TlAsOF4 in #14 by r²SCAN → principal EFG component Vzz at the Tl site -3.53 ×10²¹ V/m², EFG asymmetry (Tl) 0.30, principal EFG component Vzz at the As site 6.22 ×10²¹ V/m², EFG asymmetry (As) 0.41, As NQCC (absolute value) 46.8 MHz, highest nuclear quadrupole resonance frequency of arsenic 24.0 MHz
MgTlP in #166 by r2SCAN+rVV10 → ρλ product along the least favorable axis 272 ×10⁻¹⁶ Ω m²
Tl3La2NpSe6 in #12 by r2SCAN+rVV10 shifted to the HSE06 gap → refractive index in the long-wavelength limit 2.74, ε_inf 7.51, refractive index at 589 nm 3.35, long-wavelength refractive-index anisotropy 0.064, energy at which direct absorption first reaches 1 per micrometre 2.04 eV
CaSn2Se3 in #71, electrons as charge carriers by r2SCAN + SOC (remark: The undoped crystal's own electrons and holes change the coefficient by 10 μV/K or more up to 10¹⁸ per cm³ at 600 K and up to 10¹⁹ at 900 K, and the second set's often at heavier doping and lower temperature too. Those values hang on the gap, and on giving electrons and holes the same relaxation time. r2SCAN usually makes a gap too narrow. HSE06 gives these bands a gap of 0.72 eV) → Seebeck coefficient at room temperature and a carrier concentration of 1e+18 cm⁻³ -415 uV/K, Seebeck coefficient at room temperature and a carrier concentration of 1e+19 cm⁻³ -230 uV/K, Seebeck coefficient at room temperature and a carrier concentration of 1e+20 cm⁻³ -107 uV/K, Seebeck coefficient at room temperature and a carrier concentration of 1e+21 cm⁻³ -31 uV/K
Cu2HgSnTe3S in #121, chemically disordered alloy by HSE → energy gap to the conduction band edge at the zone-boundary point k = (0.5, 0.5, 0) 0.59 eV
Cs2Te3 in #36, temperature: 300 by Boltzmann equation in PET-MAD, on a structure that the potential relaxed and DFT didn't → average phonon linewidth-to-frequency ratio at room temperature from the Boltzmann transport equation with a machine-learned interatomic potential 5.35 %
Mn8N in #139 by r²SCAN → μ_0M_s 0.024 T, spin polarization ratio at the Fermi level -6 %
C9H11NO6S in #2 by r2SCAN+rVV10 shifted to the HSE06 gap → energy at which direct absorption first reaches 1 per micrometre 3.16 eV, calculated absorption onset energy minus bandgap 0.09 eV, energy at which direct absorption first reaches 10 per micrometre 3.33 eV, direct absorption coefficient at 589 nm 0.00 per μm, ideal solar cell efficiency η (thickness L = 0.5 μm, direct absorption) 2.6 %
Si2CN4(100)/trigonal silica(01-11) by r2SCAN+rVV10 → work of separation per unit area 2.50 J m-2, shortest interatomic distance across the interface 1.61 angstrom, interface dipole (ID) 0.47 eV
Y2PtN2 in #139 by r²SCAN → second-order elastic constant C11 295 GPa, second-order elastic constant C12 84.8 GPa, second-order elastic constant C13 85.2 GPa, second-order elastic constant C33 389 GPa, second-order elastic constant C44 63.6 GPa, second-order elastic constant C66 112 GPa
amorphous Ge19Se55Te26 by r2SCAN+rVV10 (remark: a learned potential made the glass; this method failed its lab check; its conductivities tend to be low) → κAF(300 K) 0.127 W/(m K), α(300 K) 0.104 mm²/s
palladium monosilicide (101)/gallium arsenide (110) by r2SCAN+rVV10 (remark: this method failed a lab check: work of separation) → work of separation per unit area 1.19 J m-2
Na6IrO6 in #148 by r²SCAN → calculated bandgap energy 1.14 eV
TlYO3 in #148 by r²SCAN → effective mass of conduction electrons within the a–b plane 0.43 m_0, electron effective mass along c 0.37 m_0
AgZn2GaSe4 in #121, (101) slab, top layer a half layer of Ag, then Se, from the bulk band edges by r²SCAN → surface electron affinity (EA) 4.42 eV
Pd13Tl9 in #164 by r²SCAN → Pd 4d orbital occupancy per atom 9.3, occupied Pd 4d band center relative to the Fermi level -2.70 eV, Tl 6s orbital occupancy per atom 1.3, occupied Tl 6s band center relative to the Fermi level -6.87 eV, Tl 6p orbital occupancy per atom 1.8, occupied Tl 6p band center relative to the Fermi level -3.35 eV
Lu2Ge2O7 in #2, Mg substituting for Lu, lattice site 2i, frac. coords [0.23, 0.45, 0.24] by HSE (remark: further charges may be stable) → (0/+) level relative to the valence band maximum 0.36 eV, donor ionization energy (0/+) 4.95 eV, acceptor ionization energy (-/0) 0.88 eV, (-/0) level's depth below the conduction band minimum 4.42 eV
ferroelectric LiNbO3, O vacancy by r2SCAN with HSE06 band edges (remark: further charges may be stable) → zero-phonon energy for hole capture at a centre of charge +1 4.04 eV, lattice relaxation energy for hole capture by the +1 charge state 0.80 eV, mean phonon energy ħω for hole capture at q = +1 68 meV, lower bound to the Huang-Rhys S factor for hole capture at a centre in charge state +1 11.8, ΔEb (classical, nonradiative hole capture, q = +1) 3.26 eV, emission peak energy for radiative hole capture in charge state +1 3.24 eV
CaNiRuGa2 in #119 by r²SCAN → shear modulus G 40.9 GPa, elastic modulus 107 GPa, Poisson ratio 0.31, D_calc 6.45 g/cm^3, inverse volume compressibility 91.8 GPa, AU 0.14
Sc0.5Zr0.5Ir3B4 in P63/m, random alloy by r²SCAN → ΔHf -0.60 eV per atom
Fr2IrCl6 in #225 by HSE → calculated bandgap energy 1.26 eV
Au2ZrGa in #225 by r²SCAN → Im ε_inter at ħω = 3 eV 10, Im ε_inter at ħω = 5 eV 9.7
CrTi(PO4)3 in #1 by r2SCAN+U → hull distance 78 meV per atom, D_calc 2.93 g/cm^3
α-Hf2O(PO4)2 by r2SCAN + SOC → r2SCAN band gap with spin-orbit coupling 5.55 eV